{"compound": "LiPdAs", "space_group": "P63/mmc", "method": "r²SCAN", "density [g/cm³]": 6.88, "energy above competing phases [meV/atom]": 57, "cohesive energy [eV/atom]": 3.41, "states at Fermi level [per eV per atom]": 0.37}
{"compound": "bismuth oxyselenide (Bi2O2Se)", "space_group": "I4/mmm", "system": "electron transport", "method": "HSE06 + SOC", "Seebeck coefficient at 900 K (doping 1e+18 per cm³) [μV/K]": -378, "Seebeck coefficient at 900 K (doping 1e+19 per cm³) [μV/K]": -277, "Seebeck coefficient at 900 K (doping 1e+20 per cm³) [μV/K]": -142}
{"compound": "Cs2YbCl4", "space_group": "I4/mmm", "method": "PET-OMat-S (machine-learned potential)", "volume [Å³/atom]": 35.1}
{"compound": "LiGe3SbTe5", "space_group": "R3m", "method": "r²SCAN", "electronic permittivity by r2SCAN": 26.91}
{"compound": "HfZrNbTe6", "space_group": "P3m1", "system": "-1.6% biaxial strain in the (0001) plane", "method": "LDA", "computed band gap [eV]": 0.00}
{"compound": "monoclinic Sr2CaWO6", "method": "r²SCAN", "shear modulus [GPa]": 65, "Young's modulus [GPa]": 167}
{"compound": "RbK3Na2Cl6", "space_group": "C2/m", "method": "r2SCAN+rVV10", "electrons per atom (filled shells, Rb 4p)": 6.0, "band centre from the valence band top (filled shells, Rb 4p) [eV]": -8.02, "electrons per atom (filled shells, K 3p)": 6.0, "band centre from the valence band top (filled shells, K 3p) [eV]": -10.94, "electrons per atom (filled shells, Cl 3p)": 5.8, "band centre from the valence band top (filled shells, Cl 3p) [eV]": -0.53}
{"compound": "Ni2Pd2GeSi", "space_group": "P4mm", "method": "r²SCAN", "bulk modulus [GPa]": 187}
{"compound": "Rb6Au3ICl2", "space_group": "C2/m", "method": "r2SCAN+rVV10", "electrons per atom (filled shells, Cl 3p)": 5.8, "band centre from the valence band top (filled shells, Cl 3p) [eV]": -1.94}
{"compound": "β-MoB", "space_group": "Cmcm", "method": "r²SCAN", "interband ε2 (0.5 eV)": 36, "interband ε2 (0.75 eV)": 33, "interband ε2 (1 eV)": 39, "interband ε2 (1.25 eV)": 37, "interband ε2 (1.5 eV)": 40, "interband ε2 (2 eV)": 18}
{"compound": "C15H13Cl2N5Zn", "space_group": "C2/c", "method": "r2SCAN+rVV10", "energy above hull [meV/atom]": 185, "cohesive energy [eV/atom]": 4.99, "density [g/cm³]": 1.75}
{"compound": "ZnGa3Sn", "space_group": "P21/m", "method": "r²SCAN", "states at the Fermi level [per eV per atom]": 0.33}
{"compound": "Rh5In2As", "space_group": "Pbam", "method": "r²SCAN", "states at the Fermi level per eV per atom of its element (Rh 4d)": 1.07, "states at the Fermi level per eV per atom of its element (In 5s)": 0.026, "states at the Fermi level per eV per atom of its element (In 5p)": 0.077, "states at the Fermi level per eV per atom of its element (As 4s)": 0.025, "states at the Fermi level per eV per atom of its element (As 4p)": 0.15}
{"compound": "Li5Ni2Si2", "space_group": "P-3m1", "system": "(0001) slab", "method": "r²SCAN", "work function [eV]": 2.74}
{"compound": "Ca6Au5Sn", "space_group": "Immm", "method": "r²SCAN", "plasma frequency [eV]": 4.59, "rms Fermi velocity [×10⁵ m/s]": 6.43, "resistivity times mean free path [×10⁻¹⁶ Ω m²]": 16.1, "lowest plasma frequency [eV]": 4.34, "highest plasma frequency [eV]": 4.73, "resistivity times mean free path along best axis [×10⁻¹⁶ Ω m²]": 15.1}
{"compound": "wurtzite aluminium nitride", "space_group": "P63mc", "system": "yttrium-for-aluminum substitution complexed with a silicon-for-aluminum substitution", "method": "HSE", "remark": "shallow levels aren't counted", "highest stable charge [e]": 1, "lowest stable charge [e]": -1}